Rb2NbCl3F (Immm) by DFT-PBEsol → lowest optical phonon at the zone centre (negative if imaginary) 38.88 cm⁻¹
Mg2PdO4 (Cmmm) by DFT-PBEsol → lowest optical phonon at the zone centre (negative if imaginary) 164.9 cm⁻¹, mean electronic relative permittivity 4.839, long-wavelength refractive index (mean over directions) 2.200
orthorhombic IrCo2Al3 (Cmmm, #65) by PET-OMat-S (machine-learned potential) → lowest optical phonon at the zone centre (negative if imaginary) 123.7 cm⁻¹
orthorhombic PdSn2 (Pnnm, #58) by DFT-PBEsol → lowest optical phonon at the zone centre (negative if imaginary) 42.00 cm⁻¹
monoclinic Cd2HgSeTe2 (Cm, #8) by DFT-PBEsol → lowest optical phonon at the zone centre (negative if imaginary) 26.97 cm⁻¹
Ga4PAs2Bi (Amm2) by PET-OMAD-S (machine-learned potential) → lowest optical phonon at the zone centre (negative if imaginary) 27.50 cm⁻¹, mean lattice thermal conductivity at 300 K 6.841 W/(m K), mean lattice thermal conductivity at 300 K with a single isotope of each element 6.905 W/(m K)
tetragonal CaZnO2 (P-4m2, #115) by DFT-PBEsol → lowest optical phonon at the zone centre (negative if imaginary) 185.8 cm⁻¹, mean electronic relative permittivity 4.589, long-wavelength refractive index (mean over directions) 2.142
tetragonal BaAuIn2Si (I4mm, #107) by PET-MAD-S 1.6 (machine-learned potential) → lowest optical phonon at the zone centre (negative if imaginary) 69.28 cm⁻¹
trigonal Hf2TiSe6 (P-3m1, #164) by HSE06+D3(BJ) → lowest optical phonon at the zone centre (negative if imaginary) 24.51 cm⁻¹
hexagonal HfMoS2Te2 (P-6m2, #187) by r2SCAN+rVV10 → lowest optical phonon at the zone centre (negative if imaginary) 22.10 cm⁻¹
hexagonal ZnTe (P6422, #181), [0001], [1-100] shear strain component = +2.25% by PET-OMAD-S (machine-learned potential) → lowest optical phonon at the zone centre (negative if imaginary) 46.99 cm⁻¹
orthorhombic Si2CSn (Fmm2, #42), -3% (010) biaxial strain by DFT-PBEsol → lowest optical phonon at the zone centre (negative if imaginary) 138.2 cm⁻¹
Mn2B (I4/mcm) by DFT-PBEsol → lowest optical phonon at the zone centre (negative if imaginary) 243.1 cm⁻¹
orthorhombic HgZn3SeTe3 (Pmm2, #25) by HISS+SOC → lowest optical phonon at the zone centre (negative if imaginary) 34.73 cm⁻¹
tetragonal ZrRhPtIn (I-4m2, #119) by DFT-PBEsol → lowest optical phonon at the zone centre (negative if imaginary) 117.5 cm⁻¹
trigonal Al4P3Sb (P3m1, #156), in the unit cell of Ga4P3Sb by MACE-MPA-0 (machine-learned potential) → lowest optical phonon at the zone centre (negative if imaginary) 59.69 cm⁻¹
trigonal Sr3Ga3Ge2SbO14 (P321, #150), +3% (0001) biaxial strain by DFT-r2SCAN → lowest optical phonon at the zone centre (negative if imaginary) 37.15 cm⁻¹, mean electronic relative permittivity 3.229, long-wavelength refractive index (mean over directions) 1.797, birefringence (extraordinary less ordinary index) -0.002
trigonal Hg2Cd4SeTe5 (P3m1, #156) by PET-MAD-S 1.6 (machine-learned potential) → lowest optical phonon at the zone centre (negative if imaginary) 14.61 cm⁻¹
KO2F2 (C2/m) by DFT-HSE06 → lowest optical phonon at the zone centre (negative if imaginary) -54.52 cm⁻¹
TiCo2Ni (P4/mmm) by AM05 → lowest optical phonon at the zone centre (negative if imaginary) 199.4 cm⁻¹
Ga5AlN4As2 (P3m1) by DFT-r2SCAN → lowest optical phonon at the zone centre (negative if imaginary) 43.60 cm⁻¹
orthorhombic PtSi (Pnma, #62), [010], [100] shear strain component = +2.25% by DFT-r2SCAN → lowest optical phonon at the zone centre (negative if imaginary) -27.97 cm⁻¹
trigonal Ga2AlAsBi2 (P3m1, #156) by DFT-r2SCAN (remark: metallic, and in good metals electrons carry most of the heat; the lattice part leaves out scattering by electrons, so may be too high) → lowest optical phonon at the zone centre (negative if imaginary) 31.83 cm⁻¹, mean lattice thermal conductivity at 300 K 9.110 W/(m K), lattice thermal conductivity across the c axis at 300 K 9.764 W/(m K), lattice thermal conductivity along the c axis at 300 K 7.802 W/(m K), mean lattice thermal conductivity at 300 K with a single isotope of each element 9.165 W/(m K)
Ba2AgSbO6 (I4/m) by DFT-PBEsol → lowest optical phonon at the zone centre (negative if imaginary) 95.44 cm⁻¹
monoclinic TaPdTe3S (Cm, #8), in the unit cell of PtPdTe3S by rVV10 → lowest optical phonon at the zone centre (negative if imaginary) 44.74 cm⁻¹
NbMo2Si6 (C222), +2% biaxial strain in the (001) plane by DFT-PBEsol → lowest optical phonon at the zone centre (negative if imaginary) 173.6 cm⁻¹
orthorhombic GaSBr (Pmn21, #31) by MACE-MPA-0+D3(BJ) (machine-learned potential) → lowest optical phonon at the zone centre (negative if imaginary) 44.53 cm⁻¹
monoclinic Rh3Cu6InSn2 (C2/m, #12), [010], [100] shear strain component = +4.5% by DFT-PBEsol → lowest optical phonon at the zone centre (negative if imaginary) 73.09 cm⁻¹
tetragonal AgGa2PTe2 (I-4m2, #119) by DFT-r2SCAN → lowest optical phonon at the zone centre (negative if imaginary) 29.15 cm⁻¹
trigonal MoMn3Ge2C2 (P3m1, #156) by SevenNet-l3i5 (machine-learned potential) → lowest optical phonon at the zone centre (negative if imaginary) 60.53 cm⁻¹
C54 TiGe2, +2% (100) biaxial strain by PET-OMat-S (machine-learned potential) → lowest optical phonon at the zone centre (negative if imaginary) 96.31 cm⁻¹
monoclinic InSbTe4 (C2/m, #12) by DFT-PBEsol → lowest optical phonon at the zone centre (negative if imaginary) 38.49 cm⁻¹